Calculated properties

Within harmonic phonons (r2SCAN+U, with PBE+U's Born charges), ZrVF6 in Fm-3m is found to have a ratio of upper to lower edge of the lowest phonon band gap (r2SCAN+U, 1 if no gap) of 1.06, a r2SCAN+U ZPE of 50.9 meV/atom, a phonon entropy at 298 K calculated with r²SCAN+U of 208.8 J/(mol K) and a phonon heat capacity at 298 K in the harmonic approximation (r2SCAN+U) of 167.2 J/(mol K). Within r2SCAN+U, harmonic, spinel zinc cobaltite (ZnCo2O4) is found to have a ratio of upper to lower edge of the lowest phonon band gap (r2SCAN+U, 1 if no gap) of 1, a r2SCAN+U ZPE of 82.6 meV/atom and a phonon entropy at 298 K calculated with r²SCAN+U of 95.2 J/(mol K). Within harmonic phonons (r2SCAN+U, with PBE+U's Born charges), O6 Ra2 V1 W1 in No. 225 (element: V) is found to have a ratio of upper to lower edge of the lowest phonon band gap (r2SCAN+U, 1 if no gap) of 1.07, a r2SCAN+U ZPE of 57.7 meV/atom, a phonon entropy at 298 K calculated with r²SCAN+U of 229 J/(mol K), a phonon heat capacity at 298 K in the harmonic approximation (r2SCAN+U) of 201 J/(mol K), an average vibrational frequency of V atoms (r2SCAN+U) of 236 cm^-1 and an RMS displacement of V along one axis at 298 K (r2SCAN+U) of 0.063 angstrom.